r²SCAN+U run on CrTiO4 in Cmmm, No. 65 finished: mass density = 4.51 g/cm³, energy relative to competing phases = 52 meV atom⁻¹, D(EF) = 0.09 per eV per atom
HSE06+SOC run on Ta2NiRuSn2 in I-42d, electrons finished: highest power factor normalised by the relaxation time at 300 K = 6.1 ×10¹⁰ W/(m K² s), highest power factor normalised by the relaxation time at 600 K = 17 ×10¹⁰ W/(m K² s), highest power factor normalised by the relaxation time at 900 K = 31 ×10¹⁰ W/(m K² s)